Simulation summary

We ran GFN1-xTB (tight binding) on orthorhombic ordered PbTe0.875Se0.125 [Fmm2] and found that its unit cell volume (64 atoms) is 1893 Å³ and its volume per atom is 29.58 Å³.